Simulation summary

Crystal  Symmetry  Theory  Result
La₂SiO₄  P1̄  r2SCAN  volume of the unit cell (Z = 8) 915.0 Å³; volume per atom 16.34 Å³
AgScS₂  P4̄m2  MACE-MPA-0+D3(BJ) (machine-learned potential)  volume of the unit cell (4 atoms) 94.10 Å³; volume per atom 23.53 Å³
CaLaTeI3  P21/m  r2SCAN+rVV10  volume of the unit cell (Z = 2) 465.5 Å³
PdP2  C2/c  PET-OMAD-S (machine-learned potential)  volume of the unit cell 197.2 Å³; number of atoms in the cell 12; volume per atom 16.43 Å³
Rb2NaVSe4  Fddd  r2SCAN+rVV10  volume of the unit cell 2096 Å³; number of atoms in the cell 64; volume per atom 32.75 Å³
Rb₃AuSn₄  Imm2  r2SCAN+rVV10  volume of the unit cell 621.6 Å³; number of atoms in the cell 16
Ag₂BeSnSeS₃  Cm  r2SCAN+rVV10  volume of the unit cell 344.8 Å³; number of formula units Z 2; volume per atom 21.55 Å³
BaSrTi2O6  Cm  SevenNet-0+D3(BJ) (machine-learned potential)  volume of the unit cell 251.4 Å³; number of atoms in the cell 20
NaBeP  P-6m2  HSE06  volume of the unit cell 52.03 Å³; number of atoms in the cell 3
RbBiO₂  C2/c  r2SCAN  volume of the unit cell (Z = 4) 341.8 Å³
LaNi5H6  P3m1  r2SCAN  volume of the unit cell (12 atoms) 103.4 Å³
Li₂Pb₂S₃  C2/m  HSE06  volume of the unit cell (14 atoms) 325.0 Å³; volume per atom 23.21 Å³